Computed values

## ScAgTl<sub>2</sub>Cl<sub>6</sub> (I4/m)
HSE06 hybrid DFT results
calculated energy band gap: 4.49 eV

## Cs2MnSe2 (P2/m)
HSE06 hybrid DFT results
calculated energy band gap: 2.28 eV

## Nb2MoReSe8 (P3m1), -2% biaxial strain in the (0001) plane
HSE06 hybrid DFT results
calculated energy band gap: 0.00 eV

## CrIn<sub>2</sub>LiCl<sub>6</sub> (Fm-3m)
HSE06 hybrid DFT results
calculated energy band gap: 2.58 eV

## InSe (C2/m), [001] axis strained by -4.5%, remaining dimensions unchanged
vdW-DF2 results
remark: doubtful: the k-points may have missed a band edge, or a crossing of bands
calculated energy band gap: 0.61 eV
observed: unstrained InSe (phase not stated): band gap 1.2 eV (direct, bulk)

## Li<sub>2</sub>Se (I4/mmm)
r2SCAN meta-GGA results
calculated energy band gap: 3.23 eV

## Mg2LaCu2 (I4/mmm), on the lattice of Mg2LaPt2
HSE03 results
calculated energy band gap: 0.00 eV

## NaCl-type SrO
TASK results
calculated energy band gap: 4.88 eV
observed: band gap 5.8 eV

## wurtzite LiF (P6<sub>3</sub>mc)
DD-r²SCANH results
calculated energy band gap: 14.42 eV
observed: LiF (rock salt, Fm-3m): band gap 13.7 eV (mostly low-temperature values)

## RbPO<sub>3</sub> (Pnma)
HSE06 hybrid DFT results
calculated energy band gap: 6.70 eV

## AlNaTe<sub>2</sub> (P-4m2)
HSE12s results
calculated energy band gap: 1.84 eV

## Cu2CdGeS3Te (Cm)
r2SCAN meta-GGA results
calculated energy band gap: 0.50 eV

## PdAl2Te4 (I4/m)
HSE06+D3 results
calculated energy band gap: 1.62 eV

## HgCu<sub>2</sub>GeSe<sub>2</sub>Te<sub>2</sub> (C2)
HSE06 hybrid DFT results
remark: doubtful
calculated energy band gap: 0.41 eV

## ZnNi<sub>3</sub>Y<sub>4</sub> (Pmm2)
r2SCAN meta-GGA results
calculated energy band gap: 0.00 eV

## AgAlP2Se6 (P-31c)
HSE06 hybrid DFT results
calculated energy band gap: 2.26 eV
observed: AgAlP2Se6 (monoclinic): band gap 2.42 eV

## PbPdF<sub>6</sub> (R-3)
DFT (PBEsol) results
calculated energy band gap: 1.60 eV

## C<sub>8</sub>H<sub>7</sub>ClO<sub>2</sub>S (P2<sub>1</sub>/c)
r²SCAN+rVV10 results
calculated energy band gap: 3.16 eV

## Rh<sub>3</sub>Fe<sub>2</sub>Nb (Cmmm)
r2SCAN meta-GGA results
calculated energy band gap: 0.00 eV

## Ti5Co4Rh (P4/mmm)
r2SCAN meta-GGA results
calculated energy band gap: 0.00 eV

## RhSiSe (Pbca)
HSE06 hybrid DFT results
calculated energy band gap: 1.20 eV

## AlIn<sub>3</sub>P<sub>2</sub>As<sub>2</sub> (P3m1)
RS-DDH+SOC results
calculated energy band gap: 0.92 eV

## Ru<sub>8</sub>Re<sub>12</sub>Sc<sub>9</sub>N<sub>6</sub> (P312)
r2SCAN meta-GGA results
calculated energy band gap: 0.00 eV

## (11-20)-oriented ZnCo<sub>2</sub>Y surface (R3m), 6.0 Å slab
HISS results
calculated energy band gap: 0.00 eV